First-principles data

cubic HoB₁₂ (holmium dodecaboride) (Fm-3m); OFR2 (remark: other calculations of this phase find no net moment); magnetic moment per formula unit 3.78 μB
monoclinic Al1 Ir1 Mn2 (Pm); r2SCAN (remark: the magnetic order is undecided); magnetic moment per formula unit 0.00 μB
Ni2InSb (P-6m2); r2SCAN; magnetic moment per formula unit 0.00 μB
CuRu2O6 (C2); r2SCAN+U; magnetic moment per formula unit 0.35 μB
trigonal Ga2 Hf1 Se4 (P-3m1); r2SCAN; magnetic moment per formula unit 0.00 μB
monoclinic Ba8 Ca1 Sr2 (C2/m); r2SCAN; magnetic moment per formula unit 0.00 μB
hexagonal B2 Ca1 Pt8 Sr1 (P6/mmm); r2SCAN; magnetic moment per formula unit 0.00 μB
tetragonal Ag2 Cd1 O4 Si1 (I-4); HSE06; magnetic moment per formula unit 0.00 μB
La4Au3Zn (Pmm2); r2SCAN; magnetic moment per formula unit 0.30 μB
orthorhombic Na₂CoCl₄ (sodium tetrachlorocobaltate) (Pnma); r2SCAN+U (remark: the magnetic order is undecided); magnetic moment per formula unit 0.00 μB
tetragonal C1 Cr2 Hf1 N2 (I4/mmm); PBE (remark: not the ground state); magnetic moment per formula unit 5.01 μB
cubic Ga1 Mn1 Pt1 (F-43m); r2SCAN; magnetic moment per formula unit 0.00 μB